Computed values

cubic Co₂AuSe₄ (Fd-3m) | r2SCAN meta-GGA | calculated E_gap 0.00 eV
trigonal ordered Ga₀.₅Al₀.₅Se₀.₅S₀.₅ (P3m1), -2% biaxial strain parallel to (0001) | HSE06+D3(BJ) | calculated E_gap 2.15 eV
tetragonal AgCd₂GaS₄ (I-42m) | HSE06 hybrid DFT | calculated E_gap 2.13 eV [experiment: AgCd2GaS4 (orthorhombic): optical gap = 2.15 eV (300 K, n-type)]
rhombohedral Pd₆BiAs (R-3m) | MS1 | calculated E_gap 0.00 eV